DFT results

| Crystal | Symmetry | Functional | Result |
|---|---|---|---|
| BaGe3Se4 | Pm | r2SCAN+rVV10 | effective mass of electrons along the crystallographic b axis 0.19 m_0; electron mass 4° off the a-axis 0.26 m_0; me* at 4° from the ab-plane normal 5.0 m_0 |
| AgCmTe2 | P-421m | r2SCAN+rVV10 | electron eff. mass (ab plane) 0.56 m_0; electron effective mass along [001] 0.65 m_0 |
| Cs2Pd3Po4 | Fmmm | r2SCAN+rVV10 | electron effective mass along [001] 0.36 m_0; electron effective mass along [100] 0.52 m_0; effective mass of electrons along the crystallographic b axis 1.1 m_0 |
| GaPOS3 | P1 | r²SCAN | effective electron mass at 25° to the [101] direction 0.68 m_0; effective mass of electrons at an angle of 18° to the crystallographic b axis 1.1 m_0; effective electron mass at 6° to the [1−1−1] direction 1.9 m_0 |
| CsGdMgTe3 | Cmcm | r2SCAN+rVV10 | electron effective mass along [001] 14 m_0; electron effective mass along [100] 27 m_0 |
| MgCdGe2P4 | I-4 | r²SCAN | electron eff. mass (ab plane) 0.40 m_0; electron effective mass along [001] 0.36 m_0 |
| Ag5VS4Br2 | Amm2 | r²SCAN | effective mass of electrons along the crystallographic b axis 0.26 m_0; electron effective mass along [001] 0.88 m_0; electron effective mass along [100] 2.4 m_0 |
| Li2Cu2Br5 | P-1 | r2SCAN+rVV10 | effective electron mass at 10° to the [101] direction 2.0 m_0; effective electron mass at 29° to the [11−1] direction 6.6 m_0; effective electron mass at 6° to the [1−10] direction 18 m_0 |
| NaBa4CuO4(CO3)2 | I-42m | r²SCAN | electron eff. mass (ab plane) 0.94 m_0 |
| RbSc3F10 | Pmma | r²SCAN | electron effective mass along [100] 1.6 m_0; electron effective mass along [001] 4.7 m_0; effective mass of electrons along the crystallographic b axis 5.2 m_0 |
| y-yttrium disilicate | - | r²SCAN | me* at 36° from the ab-plane normal 0.48 m_0; effective mass of electrons along the crystallographic b axis 0.50 m_0; electron mass 36° off the a-axis 0.55 m_0 |
| Na4MgGe2S6 | C2 | r²SCAN | effective electron mass at 7° to the [101] direction 0.70 m_0; effective mass of electrons along the crystallographic b axis 0.73 m_0; effective electron mass at 2° to the [10−1] direction 7.0 m_0 |
| MgV3O8 | C2/c | r2SCAN+U | effective electron mass at 2° to the [101] direction 12 m_0; effective electron mass at 18° to the [10−1] direction 13 m_0; effective mass of electrons along the crystallographic b axis 18 m_0 |
| indium tantalate (InTaO4) | Pnc2 | r²SCAN | electron effective mass along [100] 0.78 m_0; electron effective mass along [001] 1.5 m_0; effective mass of electrons along the crystallographic b axis 2.4 m_0 |
| Cs2Y2PuS6 | C2/m | r2SCAN+rVV10 | electron effective mass along [100] 24 m_0 |
| Ba2LuO3Br | P4/nmm | r²SCAN | electron eff. mass (ab plane) 0.53 m_0; electron effective mass along [001] 4.0 m_0 |